Calculated properties

We ran PET-OMat-S (machine-learned potential) on PdSn [No. 221] and found that its unit cell volume (2 atoms) is 38.09 Å³ and its volume per atom is 19.04 Å³.
When NiPd [No. 166] is calculated with MEAM (force field), the volume of the unit cell (hexagonal axes) is 79.11 Å³ and the number of atoms in the cell is 6.
We ran MACE-MPA-0 (machine-learned potential) on Pd2Ni2SiGe3 [Pm] and found that its conventional cell volume (8 atoms) is 117.4 Å³.
When Na2Li7Mg3Au6In3Sn3 [No. 156] is calculated with r²SCAN+rVV10, the volume of the unit cell (24 atoms) is 430.3 Å³.